Simulation summary

* molybdenum(IV) oxybromide (Immm, no. 71): r2SCAN+U+rVV10 nearest neighbours (Mo–O) 1.90 Å, nearest neighbours (Mo–Br) 2.62 Å